Simulation summary

Task: estimate the VASP (LDA) result for the Al knock-out event in GaP at +1% lattice strain.
Answer: displacement threshold energy 8.99 eV, formation energy of the Frenkel defect 5.01 eV, recombination barrier 0.496 eV and pair relaxation volume ΔV_rel -2.39 Å^3